Calculated properties

With DFT-r2SCAN, we obtain for the 121Sb Mössbauer spectrum of TiRuSb (Pnma, #62) a Sb IS vs. InSb of 2.61 mm/s, a Sb quadrupole coupling constant of 1.21 mm/s, a V$_{zz}$(Sb) of -2.76 ×10²¹ V/m² and a Sb quadrupolar asymmetry parameter η$_{Q}$ of 0.21.